tetragonal CoFe2Ni (P4/mmm, #123) / MACE-MPA-0 (machine-learned potential) / unit cell volume (Z = 1): 46.14 Å³ / volume per atom: 11.53 Å³
tetragonal AlCa5In4 (P4/mmm, #123) / DFT (r2SCAN) / unit cell volume: 277.8 Å³ / number of formula units Z: 1
Hf3NbCN3 (Amm2) / MACE-MPA-0 (machine-learned potential) / unit cell volume (Z = 2): 185.8 Å³
tetragonal Ag5SrY4 (P4/mmm, #123) / N12 / unit cell volume (10 atoms): 244.2 Å³